- CdFe2S4 (space group Pc): r2SCAN meta-GGA conventional cell volume 316.1 Å³, number of atoms in the cell 14, volume per atom 22.58 Å³
- MoBr2Cl2 (space group P2/c): r2SCAN+D4 unit cell volume (Z = 2) 281.1 Å³, volume per atom 28.11 Å³
- V2Ru3Sb4 (space group P6_3/mmc): DFT (PBE) unit-cell volume (Z = 2) 340.2 Å³
- Ag2InO4 (space group I4_1/a): DFT (PBEsol) unit-cell volume (Z = 4) 332.7 Å³, volume per atom 11.88 Å³
- Lu2SiSe (space group R-3m): HSE06 hybrid DFT unit cell volume (hexagonal axes, Z = 3) 280.6 Å³, volume per atom 23.38 Å³
- ZrCoZnIn (space group F-43m): vdW-DF3-opt1 unit-cell volume (Z = 4) 254.1 Å³
- Y2S2Se (space group Immm): DFT-LDA cell volume V (10 atoms) 256.9 Å³
- ordered In0.5Ga0.5As0.25Sb0.75 (space group P-4m2): r2SCAN meta-GGA unit cell volume 242.5 Å³, number of atoms in the cell 8
- Na2Be2AsP (space group P4mm): HSEsol conventional cell volume 97.02 Å³, number of atoms in the cell 6
- CAsF5N2OSe2 (space group P2_1/c): r2SCAN+rVV10 unit cell volume (Z = 4) 696.1 Å³, volume per atom 14.50 Å³
- TaNbSi2As2 (space group P4mm): WC volume of the unit cell 95.70 Å³, number of formula units Z 1
- K2Ag2SnTe4 (space group Fmm2): r2SCAN+rVV10 unit-cell volume 1138 Å³, number of formula units Z 4
- SnSiO4 (space group C2/c): MACE-MPA-0+D3(BJ) (machine-learned potential) unit cell volume (24 atoms) 432.8 Å³
- FeCo2Pt3Ni2 (space group P4mm): SevenNet-0 (machine-learned potential) volume of the conventional unit cell (8 atoms) 102.7 Å³
- Na2HgSnSe2S2 (space group C2): DFT (PBEsol) unit cell volume (16 atoms) 453.2 Å³, volume per atom 28.32 Å³
- LiBiO2(OH)2 (space group C2/m): r2SCAN+D4 volume of the unit cell 166.1 Å³, number of formula units Z 2, volume per atom 10.38 Å³
- Ir2ZnZr (space group I4/mmm): N12 unit cell volume (Z = 2) 123.7 Å³
- Mg2NiSi (space group P63/mmc): r2SCAN meta-GGA cell volume 125.0 Å³, number of formula units Z 2, volume per atom 15.62 Å³
- Cr7Ge (space group Pm-3): PET-OMat-S (machine-learned potential) cell volume V 94.72 Å³, number of atoms in the cell 8
- YMg2Zn (space group F-43m): r2SCAN meta-GGA cell volume V 346.6 Å³, number of formula units Z 4
- Si3GeSn2 (space group Imm2): DFT (PBEsol) conventional cell volume (Z = 2) 298.2 Å³
- Ag2CoGe2Te5 (space group R-3m): r2SCAN+rVV10 volume of the unit cell (hexagonal axes, Z = 3) 727.2 Å³
- Rb2AgVS4 (space group Fddd): DFT (PBEsol) cell volume V 1750 Å³, number of formula units Z 8
- HfSiC2 (space group P3m1): PET-OMAD-S+D3(BJ) (machine-learned potential) volume of the conventional unit cell (Z = 2) 102.1 Å³